DFT results

Crystal & Space group & Functional & Remark & Result \\
\hline
CdMn5Se6 & C2/m & MACE-MPA-0 (machine-learned potential) & not the ground state & conventional cell volume (Z = 2) 503.5 Å³; volume per atom 20.98 Å³ \\
SrYSi2 & Amm2 & DFT-r2SCAN & - & conventional cell volume (8 atoms) 196.2 Å³ \\
In2AsSb & R-3m & DFT-r2SCAN & - & conventional cell volume (hexagonal axes, 12 atoms) 307.4 Å³; volume per atom 25.62 Å³ \\
Cu2ZnGeS3Te & Aem2 & DFT-r2SCAN & - & conventional cell volume (Z = 4) 655.5 Å³ \\